Crystal & Space group & Case & Method & Remark & Result \\
\hline
C30H34N8O8 & P-1 & - & r2SCAN+rVV10 & - & hole eff. mass (2° from [111]) 8.2 m_0; effective mass of holes at 20° to the b-axis 47 m_0 \\
Pd4VTi & Pmmm & - & r²SCAN & - & net magnetic moment μ 0.00 μB per atom \\
Zn3Pd4Ca2 & Cmce & - & r²SCAN & - & CIELAB lightness L* 81; CIE 1976 a* coordinate 2; b* 6; chroma (C*_ab) 6 \\
K2PuAs2O6 & C2/m & - & r²SCAN & - & site-projected magnetic moment of Pu 3.55 μB \\
PdZnBi2O6 & R3 & - & HSE06 + SOC & - & intrinsic conductivity normalised by the relaxation time τ at 900 K 0.00033 ×10¹⁸ per Ω m s \\
SrGeN2 & C2/c & evaluated at temperature T = 600 K & r²SCAN & - & frequency below which phonons contribute 50% of κ_L 79 cm-1; frequency below which phonons contribute 90% of κ_L 295 cm-1 \\
Ga4NP2Sb & Pm & - & PET-MAD-S 1.6 (machine-learned potential) & - & θ_D from elastic constants 352.4 K \\
CoGeTe4 & P-3m1 & - & r2SCAN+D4 & - & formation energy from the elements -0.03 eV/atom \\
BiAlO3 & C2/m & under biaxial strain of +1% in the (001) plane & GW (G0W0@r2SCAN) & - & theoretical minimum direct band gap 4.688 eV \\
AlNb2Ta3 & Cmmm & - & r²SCAN & - & minimum tantalum–niobium bond distance d_min 2.77 Å; minimum tantalum–aluminum bond distance d_min 2.84 Å \\
AlGaY & Pnma & - & r²SCAN & - & CIELAB lightness L* 78; CIE 1976 a* coordinate 0.00; b* 0.00; chroma (C*_ab) 0.00 \\
Ir2ZrScCa & I-4m2 & recoil-free γ-ray resonance absorption by iridium-193 & r²SCAN & - & isomer shift at Ir nuclei with respect to a metallic Ir absorber 2.70 mm/s \\
ZnTa4B & P4/mcc & - & r²SCAN & - & real part of the dielectric function at 633 nm 4.8; ε″(633 nm) 24 \\
α-VO(TeO3) & P21/c & - & r2SCAN+U & - & root-mean-square displacement of vanadium atoms along a at 298 K 0.077 Å; rms vibrational amplitude of V in the b direction at 298 K 0.072 Å; √⟨u_c²⟩ of V at 298 K 0.070 Å; root-mean-square displacement of tellurium atoms along a at 298 K 0.072 Å; rms vibrational amplitude of Te in the b direction at 298 K 0.078 Å; √⟨u_c²⟩ of Te at 298 K 0.068 Å \\
RuTlCs2F6 & Fm-3m & - & HSE06 & - & theoretical E_g 2.70 eV \\
ScBi3O6 & R-3 & holes in the valence band & HSE06 + SOC & - & thermoelectric power (TEP) at 600 K with doping of 1e+18 per cubic centimetre 729 μV K⁻¹; thermoelectric power (TEP) at 600 K with doping of 1e+19 per cubic centimetre 531 μV K⁻¹; thermoelectric power (TEP) at 600 K with doping of 1e+20 per cubic centimetre 333 μV K⁻¹; thermoelectric power (TEP) at 600 K with doping of 1e+21 per cubic centimetre 139 μV K⁻¹ \\
CuPb2Cs3F9 & C2/m & - & r2SCAN+U & - & formation energy from the elements -2.61 eV/atom \\
In4AgCu & I4/mcm & - & r²SCAN & - & average partial charge on copper by Bader partitioning -0.32 e; average partial charge on silver by Bader partitioning -0.37 e; average partial charge on indium by Bader partitioning 0.17 e \\
Bi6S2Te7 & C2/m & -4.5% biaxial strain in the (100) plane, other dimensions held & rev-vdW-DF2 & - & theoretical minimum direct band gap 0.165 eV \\
Cu2RhZr & I-4m2 & - & r²SCAN & - & imaginary dielectric function ε_2 (interband only) at 3 eV 16; imaginary dielectric function ε_2 (interband only) at 5 eV 11 \\
orthorhombic Ni2La3O7 & Cmcm & evaluated at temperature T = 300 K & r2SCAN+U & - & κ_L 2.0 W m⁻¹ K⁻¹; isotopically pure lattice thermal conductivity 2.0 W m⁻¹ K⁻¹; κ_ph with boundary scattering for 100 nm grains 1.9 W m⁻¹ K⁻¹; phonon thermal diffusivity D_ph 0.74 mm²/s; heat capacity at constant volume (C_v) 2.76 MJ/(m³ K); heat-capacity-weighted anharmonic linewidth-to-frequency ratio in percent 5.8 \\
SrAg2Te2 & C2/c & - & r2SCAN-L & - & theoretical minimum direct band gap 1.323 eV \\
VAlCa2O5 & Cm & evaluated at temperature T = 600 K & r2SCAN+U & - & cubic-to-harmonic force ratio in percent at classical thermal displacements 21; Γ_4ph as a percentage of Γ_total for heat-carrying phonons 20; wave-like tunneling share of κ_L in percent 40 \\
amorphous Al50Y38Zr12 oxide & - & - & r2SCAN+rVV10 & a learned potential made the glass & site-averaged Al Born charge 2.76 e; site-averaged O Born charge -2.14 e; site-averaged Y Born charge 3.69 e; site-averaged Zr Born charge 4.62 e \\
MgHgSi2P4 & I-4 & Al on Si's site, site 2b at 0 0 0.5, in the growth that favours it most & r2SCAN with HSE06 band edges & - & E_form (E_F at midgap) 0.66 eV \\
Ag4SiO4 & P42/n & - & HSE06 + SOC & - & undoped thermopower S at 900 K with relaxation time inversely proportional to the DOS -870 μV K⁻¹ \\
MgAu2Zn & P4/mmm & - & HISS+SOC & doubtful & avg. Fermi velocity v_F 15.32 10⁵ m/s \\
BaBe2B2O6 & Fddd & holes in the valence band & r2SCAN + SOC & - & thermoelectric power (TEP) at 900 K with doping of 1e+18 per cubic centimetre 809 μV K⁻¹; thermoelectric power (TEP) at 900 K with doping of 1e+19 per cubic centimetre 611 μV K⁻¹; thermoelectric power (TEP) at 900 K with doping of 1e+20 per cubic centimetre 413 μV K⁻¹; thermoelectric power (TEP) at 900 K with doping of 1e+21 per cubic centimetre 218 μV K⁻¹ \\
C2H5LiS & P21/c & holes in the valence band & HSE06 + SOC & - & thermoelectric power (TEP) at 300 K with doping of 1e+18 per cubic centimetre 748 μV K⁻¹; thermoelectric power (TEP) at 300 K with doping of 1e+19 per cubic centimetre 550 μV K⁻¹; thermoelectric power (TEP) at 300 K with doping of 1e+20 per cubic centimetre 352 μV K⁻¹; thermoelectric power (TEP) at 300 K with doping of 1e+21 per cubic centimetre 154 μV K⁻¹ \\
F-43m ZnTe(110) on Fm-3m Na2Se(111) & - & - & r2SCAN+rVV10 with HSE06 band edges & - & valence band step from Na2Se to ZnTe -0.556 eV; conduction band step from Na2Se to ZnTe -1.47 eV \\
Cu3BO3 & R-3c & - & r2SCAN+U & - & net magnetic moment μ 0.00 μB per atom \\
In2O3 & Pbca & single In ↔ O site swap, charge: 0 & r²SCAN & ends as another defect, in which an exchanged atom lies far from the site that it was given & E_f (close antisite pair) 12.05 eV \\